Computed values

[HSE] tetragonal SrZrCo2 (space group P4/mmm) (remark: doubtful): cell volume per atom = 21.3 Å^3/atom
[r²SCAN] SrBe4O5 (space group Pmn21): cell volume per atom = 10.8 Å^3/atom
[r2SCAN+D3(BJ)] tetragonal YTiRu2 (space group P4/mmm): cell volume per atom = 16.6 Å^3/atom
[r2SCAN+rVV10] triclinic Cu2TaO4 (space group P-1): cell volume per atom = 13.0 Å^3/atom
[r²SCAN] Sr2TiPd4Sb3 (space group P-4m2): cell volume per atom = 22.5 Å^3/atom
[PET-OMAD-S (machine-learned potential)] tetragonal CuZnHgBS4 (space group I-4): cell volume per atom = 17.4 Å^3/atom
[r²SCAN] tetragonal cobalt thiogallate (space group I-4): cell volume per atom = 20.7 Å^3/atom
[HSE] orthorhombic Be5Si2N6 (space group Pmm2): cell volume per atom = 7.6 Å^3/atom